Simulation summary

[PBEsol] germanium disulphide (GeS2) (#33): cell volume = 277.8 Å³, number of atoms in the cell = 12
[r2SCAN] Zr2Cr3Si5 (#1): cell volume = 447.3 Å³, number of formula units Z = 3
[MACE-MPA-0 (machine-learned potential)] MgCd2ZnSe4 (#160): cell volume (hexagonal axes) = 667.0 Å³, number of formula units Z = 3
[PET-OMAD-S (machine-learned potential)] rock-salt GaAs (Fm-3m): cell volume (8 atoms) = 149.4 Å³, volume per atom = 18.68 Å³
[PET-OMat-S (machine-learned potential)] La2Sc4In3Ga3 (#139): cell volume = 561.3 Å³, number of atoms in the cell = 24
[BEEF-vdW] AgAlPbTe4 (#82): cell volume = 511.4 Å³, number of formula units Z = 2
[SCAN+rVV10] Ba2InO4 (I4/mmm): cell volume (Z = 2) = 233.7 Å³
[MACE-MPA-0 (machine-learned potential)] lanthanum lutetium oxide (LaLuO3) (#156): cell volume (5 atoms) = 73.37 Å³
[r2SCAN] pyrite-type GeN2: cell volume (Z = 4) = 103.1 Å³
[HSE06+D3(BJ)] C30H10F6N2O4S2 (#14): cell volume = 1214 Å³, number of atoms in the cell = 108
[mBEEF] InAl2P2Sb (#119): cell volume (Z = 2) = 299.0 Å³, volume per atom = 24.92 Å³
[PBE] IrBi4Br2 (I4/m): cell volume (28 atoms) = 1056 Å³, volume per atom = 37.71 Å³
[MACE-MPA-0 (machine-learned potential)] Cu3In5Al (P3m1): cell volume = 188.5 Å³, number of atoms in the cell = 9, volume per atom = 20.95 Å³
[HSEsol] Sr3BiO3Br3 (R3m): cell volume (hexagonal axes, 30 atoms) = 719.1 Å³
[r2SCAN] In2Ga2P3As (#35): cell volume = 376.3 Å³, number of atoms in the cell = 16
[BLYP] Ta2CN (Cmc21): cell volume (Z = 4) = 186.7 Å³
[r2SCAN+rVV10] Mg4Te3S (#25): cell volume = 242.2 Å³, number of formula units Z = 1
[r2SCAN] Li4Bi2O5 (#2): cell volume = 284.0 Å³, number of atoms in the cell = 22
[PET-MAD-S 1.6 (machine-learned potential)] T′-La2CuO4 (I4/mmm): cell volume = 199.0 Å³, number of formula units Z = 2
[r2SCAN+rVV10] reidite (zirconium(IV) silicate): cell volume = 235.1 Å³, number of atoms in the cell = 24, volume per atom = 9.795 Å³
[PBEsol] Fe3CoNi2 (#12): cell volume (12 atoms) = 129.2 Å³
[PBEsol] Ta2V2WCr (P4mm): cell volume = 88.03 Å³, number of formula units Z = 1
[r2SCAN+D4] Mg4ZnTe5 (#160): cell volume (hexagonal axes, 30 atoms) = 970.1 Å³
[GFN1-xTB (tight binding)] ZrMoS4 (#187) (remark: doubtful: it relaxed to a cell whose proportions differ from the given one's by over 8%): cell volume (6 atoms) = 116.8 Å³